Calculated properties

Experimentally, In0.25Ga0.75As (alloy, F-43m) has a band gap of 1.18 eV (film, strained on GaAs, optical measurement). QSGW with the vertex predicts that InGa3As4 in I-42m has a QP energy gap at the vertex-corrected QSGW level of 1.25 eV and a vertex-corrected QSGW direct band gap of 1.25 eV.